Simulation summary

| Crystal | Symmetry | Case | Method | DFT (RPBE) adsorption energy for H* [eV] | DFT (RPBE) adsorption energy for N* [eV] | RPBE adsorption energy difference E_ads(H) − E_ads(N) [eV] |
|---|---|---|---|---|---|---|
| Co3InN | Pm-3m | (100) surface | RPBE | -0.10 | 0.74 | -0.836 |